Simulation summary

[DFT-PBEsol] HfIn2MgO6 [#146], -3% [11-20] uniaxial strain: calculated minimum vertical band gap = 2.571 eV
[rSCAN] AgCa2LiCl6 [#146]: calculated minimum vertical band gap = 4.259 eV
[DFT-PBEsol] Ti3CaSr2O9 [#6]: calculated minimum vertical band gap = 2.235 eV
[HSE06+D3(BJ)] GaInS2 [#160], -0.5% [0001] uniaxial strain: calculated minimum vertical band gap = 1.941 eV, total energy per atom referenced to zero strain = 0.076 meV atom⁻¹, stress along the uniaxial loading direction (positive for tension) = -0.221 GPa
[optB86b-vdW] Mg2SrO3 [#71]: calculated minimum vertical band gap = 3.398 eV
[r2SCAN+D3(BJ)] C10H6Se2 [#2], (001) plane strained biaxially by +2%, remaining dimensions unchanged: calculated minimum vertical band gap = 2.525 eV
[DFT-HSE06] HgAg2GeTe4 [#121], biaxially strained by +0.5% in the (100) plane: calculated minimum vertical band gap = 0.233 eV, total energy per atom referenced to zero strain = 0.290 meV atom⁻¹, ⟨σ∥⟩ (tension positive) = 0.268 GPa
[DFT-HSE06] YBiIn2O6 [P-6m2]: calculated minimum vertical band gap = 3.434 eV
[r2SCAN0+SOC] CdAu2SiSeTe3 [#8], at the lattice parameters of Ag2CdSiSeTe3: calculated minimum vertical band gap = 0.956 eV
[r2SCAN+D3(BJ)] α-CO: calculated minimum vertical band gap = 6.571 eV
[optPBE-vdW] Pd3Na2O4 [#71], +2% [001] uniaxial strain, lateral dimensions fixed: calculated minimum vertical band gap = 0.272 eV
[DFT-HSE06] PbAg2SiO4 [#82], at 12 GPa: calculated minimum vertical band gap = 2.528 eV